First-principles data

Calculations on a TiIr₃ contact on AlGaN₂(101̄0) with DFT-r2SCAN yield an interfacial energy γ of 1.91 J/m2. Calculations on hexagonal Al₂Pt₃Sc (P6₃/mmc) with DFT-r2SCAN yield a bulk modulus of 172 GPa. Calculations on tetragonal Ba₂MoO₄ (I4/mmm) with DFT-HSE06 yield a formation energy from the elements of -2.5 eV atom⁻¹. Calculations on two-layer CuTe₂I with r²SCAN+rVV10 yield a work of separation of 0.306 J/m2, a shear stiffness Ks of 21.1 GPa/nm and an interlayer gap measured between outermost atom centers of 2.546 Å.